* CuAgO [Pn-3m, no. 224], statistically disordered mixed crystal: r²SCAN (remark: The cell didn't keep the structure that is given, since it was strained by 7%, so its values are those of a distorted form) ⟨Cu–O⟩ bond length 1.82 Å, ⟨Ag–O⟩ bond length 2.11 Å
* Sr2Cr0.75Al0.25TaO6 [Fm-3m, no. 225], statistically disordered mixed crystal: r2SCAN+U (remark: The cell didn't keep the structure that is given, since the atoms of one kind of site moved 0.18 Å together, so its values are those of a distorted form) ⟨Cr–O⟩ bond length 1.98 Å, ⟨Al–O⟩ bond length 1.93 Å